Formula; Symmetry; Theory; Result
spinel MgAl₂S₄; -; r²SCAN+rVV10; conventional cell volume (56 atoms) 1046 Å³
Ca₂PAt; R-3m; GGA-PBEsol; "conventional cell volume (hexagonal axes) 356.2 Å³; number of formula units Z 3"
SrLuZn₂Ga₂; P-3m1; GGA-PBEsol; "unit cell volume (6 atoms) 126.4 Å³; volume per atom 21.07 Å³"
MgTaOsIr; F-43m; r²SCAN; "conventional cell volume 244.3 Å³; number of atoms in the cell 16; volume per atom 15.27 Å³"
KAl₃P₂S₂; P-4m2; r²SCANh; "unit-cell volume 188.0 Å³; number of formula units Z 1"
CaF2-type PtIn₂; -; GGA-PBE; volume of the unit cell (12 atoms) 271.7 Å³
Au2O3I; R-3m; SevenNet-0 (machine-learned potential); unit cell volume (hexagonal axes, Z = 6) 641.8 Å³
Ir₄Ge₃; I4/mmm; r²SCAN; cell volume V (Z = 2) 217.8 Å³
InSc2N3; P3m1; GGA-PBEsol; unit cell volume (6 atoms) 87.80 Å³
TiZrSSe₃; P1; r²SCAN+D3(BJ); "cell volume V 138.2 Å³; number of atoms in the cell 6"
BaAc₇Sb₅Te₂Se; P4/mmm; r²SCAN+rVV10; unit cell volume (16 atoms) 608.2 Å³
AlWO₄; P-1; r²SCAN+U; volume of the conventional unit cell (12 atoms) 118.0 Å³